DFT results

At the r²SCAN+rVV10 level, RbCl(100) covered by monoclinic ZrO₂(111̄) shows a work per unit area to separate the interface into two free surfaces of 0.40 J/m², a shortest distance across the interface of 2.71 Å and an interfacial dipole energy of 1.06 eV.
According to r²SCAN+rVV10, InP(111)A covered by BaF₂(111), fit 3 has a work per unit area to separate the interface into two free surfaces of 0.647 J/m², a shortest distance across the interface of 2.35 Å and an interfacial dipole energy of -0.954 eV.